Simulation summary

In the lab, unstrained GaFe3 (Fm-3m) shows an ordered moment of 2.18 μB (for Fe, 298 K, site D). L12 GaFe3 (+1.5% uniaxial strain along [111], other dimensions held) was studied in LDA, where its density of states within about 0.2 eV of the Fermi level equals 0.721 states/eV per atom, its mean Fermi velocity equals 2.574 10⁵ m/s, its spin polarisation near the Fermi level equals 6.80 %, its largest spin moment on one atom equals 2.214 μB, its energy relative to the unstrained cell equals 2.868 meV/atom and its uniaxial stress, positive in tension equals 5.557 GPa. C8H10O4 [#2] was studied in r²SCAN+rVV10 shifted to the HSE06 gap, where its refractive index at long wavelengths equals 1.76, its electronic permittivity equals 3.10, its refractive index at 589 nm equals 1.85, its birefringence at long wavelengths equals 0.607, its birefringence at 589 nm equals 0.792 and its onset of direct absorption at 1 per μm equals 3.42 eV. Y5Mg4Al intermetallic [#123] was studied in r²SCAN, where its resistivity times mean free path along worst axis equals 37.4 ×10⁻¹⁶ Ω m² and its spin polarisation of current equals 5 %. Li3HfV2S6 [C2/m] was studied in r²SCAN, where its energy above hull equals 0.0 meV/atom, its cohesive energy equals 4.74 eV/atom, its density equals 4.09 g/cm³ and its formation energy with spin-orbit coupling equals -1.554 eV/atom. Within r²SCAN, Sc4FeZn3 [P4/mmm] is found to have a computed band gap of 0.0 eV. lanthanum ruthenium tin phosphide (LaRu2SnP) [#129] was studied in r²SCAN, where its resistivity times mean free path along worst axis equals 24.6 ×10⁻¹⁶ Ω m². Within r²SCAN, Mg2ScNi3 intermetallic [#123] is found to have a density of states within about 0.2 eV of the Fermi level of 0.571 states/eV per atom. Within r²SCAN, zinc tellurite [#14] is found to have a mean Bader basin volume (Zn) of 10.4 Å³, a mean Bader basin volume (Te) of 19.2 Å³ and a mean Bader basin volume (O) of 14.4 Å³. Within HSE06+SOC, electrons in Tl4GeS4 [Cc] is found to have a Seebeck coefficient at 600 K (doping 1e+18 per cm³) of -667 μV/K, a Seebeck coefficient at 600 K (doping 1e+19 per cm³) of -470 μV/K, a Seebeck coefficient at 600 K (doping 1e+20 per cm³) of -277 μV/K and a Seebeck coefficient at 600 K (doping 1e+21 per cm³) of -103 μV/K. Electron transport in silver fluorosilicate [#12] was studied in r²SCAN+SOC, where its highest power factor over relaxation time (300 K) equals 3.1 ×10¹⁰ W/(m K² s), its highest power factor over relaxation time (600 K) equals 8.7 ×10¹⁰ W/(m K² s) and its highest power factor over relaxation time (900 K) equals 16 ×10¹⁰ W/(m K² s). CdMgSi2As4 [#82] was studied in r²SCAN, where its electron mass (in the ab plane) equals 0.27 m_e and its electron mass (along c) equals 0.48 m_e. Within r²SCAN, monoclinic zinc diarsenide is found to have a strongest infrared line of 173 cm-1, a strongest infrared line's intensity of 38.3 km/mol, a total infrared intensity of 190 km/mol and a highest polar longitudinal frequency of 271 cm-1. Within r²SCAN+rVV10, Li2AgPuBr8 [P-1] is found to have a mean electron mass of 1.30 m_e. Within r²SCAN+rVV10, thallium cerium yttrium sulfide (Tl4Ce3YS8) [#166] (at 300 K) is found to have a lattice thermal conductivity (a) of 1.6 W/(m K), a lattice thermal conductivity (b) of 1.6 W/(m K) and a lattice thermal conductivity (c) of 1.1 W/(m K). an orthorhombic aluminum tetraoxycarbide (110)/rhombohedral alumina (01-12) stack was studied in r²SCAN+rVV10, where its work of separation equals 1.65 J/m², its shortest distance across equals 1.81 Å and its interface dipole equals 0.635 eV. BaPtBi2 [Cmcm] was studied in r²SCAN+rVV10, where its interband ε2 (3 eV) equals 9.7 and its interband ε2 (5 eV) equals 8.4. The (331) surface of Ti2MnCu intermetallic [#225] (no spin) was studied in r²SCAN, where its surface energy equals 2.4 J/m2. Within r²SCAN+rVV10, BaSrZn2Bi4 intermetallic [#107] is found to have a quadrupole coupling size (Sr) of 6.44 MHz, a highest NQR line (Sr) of 1.07 MHz, a field gradient Vzz (Zn) of -1.39 ×10²¹ V/m², a field gradient's asymmetry (Zn) of 0.07, a quadrupole coupling size (Zn) of 4.10 MHz and a highest NQR line (Zn) of 1.23 MHz. calcium zinc silicide (Ca4Zn3Si) [#25] was studied in r²SCAN, where its plasma frequency equals 3.20 eV, its rms Fermi velocity equals 4.29 ×10⁵ m/s, its resistivity times mean free path equals 22.3 ×10⁻¹⁶ Ω m², its lowest plasma frequency equals 1.66 eV, its highest plasma frequency equals 3.93 eV and its resistivity times mean free path along best axis equals 15.4 ×10⁻¹⁶ Ω m². Within r²SCAN, calcium manganese oxide (Ca6MnO8) [#225] is found to have a bulk modulus of 117 GPa. Within r²SCAN, MoRh4 intermetallic [#87] is found to have an electrons per atom (filled shells, Mo 4d) of 5.0, a band centre from the Fermi level (filled shells, Mo 4d) of -3.11 eV, an electrons per atom (filled shells, Rh 4d) of 8.2 and a band centre from the Fermi level (filled shells, Rh 4d) of -3.14 eV. SrMoF6 [R-3m] was studied in r²SCAN, where its net moment equals 0.2 μB/atom. aluminum tungsten rhenium oxide (AlWReO8) [#156] was studied in r²SCAN+rVV10 shifted to the HSE06 gap, where its refractive index at 589 nm (across c) equals 1.95 and its refractive index at 589 nm (along c) equals 2.01. Within HSE06, interstitial Si in breyite (CaSiO3) [P-1] is found to have a transition level above valence band (+4/+2) of 2.86 eV, a transition level below conduction band (+4/+2) of 3.74 eV, a transition level above valence band (+2/0) of 4.66 eV, a transition level below conduction band (+2/0) of 1.94 eV, a transition level above valence band (0/-1) of 4.84 eV and a transition level below conduction band (0/-1) of 1.76 eV. PtBiSbO6 [#163] was studied in r²SCAN+SOC, where its undoped conductivity over relaxation time (900 K) equals 0.00062 ×10¹⁸ per Ω m s. C40 tantalum digermanide [#181] was studied in r²SCAN, where its unscreened plasma energy of free electrons equals 3.83 eV, its lowest plasmon equals 19.87 eV, its sunlight absorbed by an opaque piece equals 45 %, its daylight through a 10 nm film equals 12 %, its width of hyperbolic range equals 0.00 eV and its mean interband ε2 from 800 to 2500 nm equals 28. Within r²SCAN, the (10-10) surface of BaSr2Y6O12 [P-6] (ending in O over O and Sr, from the bulk band edges) is found to have a surface electron affinity of 2.0 eV. cesium cerium copper sulfide (CsCeCuS3) [#63] was studied in r²SCAN+rVV10, where its rms displacement at 298 K (Cu, a) equals 0.119 Å, its rms displacement at 298 K (Cu, b) equals 0.129 Å, its rms displacement at 298 K (Cu, c) equals 0.096 Å, its rms displacement at 298 K (S, a) equals 0.095 Å, its rms displacement at 298 K (S, b) equals 0.107 Å and its rms displacement at 298 K (S, c) equals 0.095 Å. iridium indium fluoride (IrIn3F) [#65] was studied in r²SCAN+rVV10 (remark: metallic, and in good metals electrons carry most of the heat), where its bulk over shear modulus equals 3.13, its longitudinal sound speed equals 3.71 km/s, its transverse sound speed equals 1.75 km/s, its mean sound speed equals 1.97 km/s, its Debye temperature equals 197 K and its minimum lattice thermal conductivity equals 0.45 W/(m K). Within r²SCAN+rVV10, Nb3TeI6Br [P3m1] is found to have a field gradient Vzz (Nb) of -7.37 ×10²¹ V/m², a field gradient's asymmetry (Nb) of 0.00, a quadrupole coupling size (Nb) of 57.0 MHz, a highest NQR line (Nb) of 9.50 MHz, a field gradient Vzz (Te) of -4.09 ×10²¹ V/m² and a field gradient's asymmetry (Te) of 0.00. Within r²SCAN, Y2Zr4Ga3N3 [C2/c] is found to have a field gradient Vzz (Y) of 4.13 ×10²¹ V/m² and a field gradient's asymmetry (Y) of 0.10. Within r²SCAN+rVV10, C10H11N3O [#9] is found to have an electron mass (at 8° from c) of 2.6 m_e, an electron mass (along b) of 14 m_e and an electron mass (at 8° from the normal to the bc plane) of 33 m_e.